Q: What does r2SCAN give for LaCoN (P42/mmc, tetragonal) (remark: metallic, and in good metals electrons carry most of the heat)?
A: The ratio of bulk to shear moduli (K/G) is 2.33, the compressional wave velocity is 5.39 km s⁻¹, the shear sound velocity is 2.82 km s⁻¹, the average speed of sound is 3.15 km s⁻¹, the T_Debye is 367 K and the theoretical minimum κ_L is 0.94 W/m-K.

Task: estimate the r2SCAN result for Sc3RuPt2Ge3 (Amm2, orthorhombic) (remark: metallic, and in good metals electrons carry most of the heat).
Answer: ratio of bulk to shear moduli (K/G) 2.08, compressional wave velocity 5.27 km s⁻¹, shear sound velocity 2.85 km s⁻¹, average speed of sound 3.18 km s⁻¹, T_Debye 371 K and theoretical minimum κ_L 0.93 W/m-K

Q: What does r2SCAN give for TaPt3Zn2 (P4/mmm) (remark: metallic, and in good metals electrons carry most of the heat)?
A: The ratio of bulk to shear moduli (K/G) is 2.48, the compressional wave velocity is 4.41 km s⁻¹, the shear sound velocity is 2.26 km s⁻¹, the average speed of sound is 2.53 km s⁻¹, the T_Debye is 307 K and the theoretical minimum κ_L is 0.82 W/m-K.

Task: estimate the r2SCAN+rVV10 result for Ga2BiP (I-42d).
Answer: ratio of bulk to shear moduli (K/G) 1.62, compressional wave velocity 4.28 km s⁻¹, shear sound velocity 2.49 km s⁻¹, average speed of sound 2.76 km s⁻¹, T_Debye 281 K and theoretical minimum κ_L 0.60 W/m-K

Task: estimate the r2SCAN result for Ta9NbO25 (I-4).
Answer: ratio of bulk to shear moduli (K/G) 2.42, compressional wave velocity 6.21 km s⁻¹, shear sound velocity 3.20 km s⁻¹, average speed of sound 3.59 km s⁻¹, T_Debye 447 K and theoretical minimum κ_L 1.2 W/m-K

Task: estimate the r2SCAN result for Sc2ZrPd (P4/mmm) (remark: metallic, and in good metals electrons carry most of the heat).
Answer: ratio of bulk to shear moduli (K/G) 2.32, compressional wave velocity 4.87 km s⁻¹, shear sound velocity 2.55 km s⁻¹, average speed of sound 2.85 km s⁻¹, T_Debye 308 K and theoretical minimum κ_L 0.73 W/m-K

Q: What does r2SCAN give for LaAuOS (Cmme, orthorhombic)?
A: The ratio of bulk to shear moduli (K/G) is 2.45, the compressional wave velocity is 3.95 km s⁻¹, the shear sound velocity is 2.03 km s⁻¹, the average speed of sound is 2.28 km s⁻¹, the T_Debye is 252 K and the theoretical minimum κ_L is 0.61 W/m-K.

Q: What does r2SCAN+rVV10 give for Sn2GeS4 (P21/c, monoclinic)?
A: The ratio of bulk to shear moduli (K/G) is 1.64, the compressional wave velocity is 3.07 km s⁻¹, the shear sound velocity is 1.78 km s⁻¹, the average speed of sound is 1.97 km s⁻¹, the T_Debye is 201 K and the theoretical minimum κ_L is 0.43 W/m-K.

Q: What does r2SCAN+rVV10 give for Nd4N2Te3 (Pnma)?
A: The ratio of bulk to shear moduli (K/G) is 2.28, the compressional wave velocity is 3.67 km s⁻¹, the shear sound velocity is 1.93 km s⁻¹, the average speed of sound is 2.16 km s⁻¹, the T_Debye is 214 K and the theoretical minimum κ_L is 0.46 W/m-K.

Q: What does r2SCAN+U give for Fe3TeO8 (P2, monoclinic)?
A: The ratio of bulk to shear moduli (K/G) is 2.45, the compressional wave velocity is 7.26 km s⁻¹, the shear sound velocity is 3.73 km s⁻¹, the average speed of sound is 4.18 km s⁻¹, the T_Debye is 569 K and the theoretical minimum κ_L is 1.7 W/m-K.

Q: What does r2SCAN give for Pt5GaP (P4/mmm, tetragonal) (remark: metallic, and in good metals electrons carry most of the heat)?
A: The ratio of bulk to shear moduli (K/G) is 3.21, the compressional wave velocity is 4.45 km s⁻¹, the shear sound velocity is 2.09 km s⁻¹, the average speed of sound is 2.35 km s⁻¹, the T_Debye is 283 K and the theoretical minimum κ_L is 0.79 W/m-K.

Task: estimate the r2SCAN+U result for Sr3CuFe2O8 (Pmm2, orthorhombic) (remark: metallic, and in good metals electrons carry most of the heat).
Answer: ratio of bulk to shear moduli (K/G) 1.90, compressional wave velocity 6.49 km s⁻¹, shear sound velocity 3.61 km s⁻¹, average speed of sound 4.02 km s⁻¹, T_Debye 520 K and theoretical minimum κ_L 1.4 W/m-K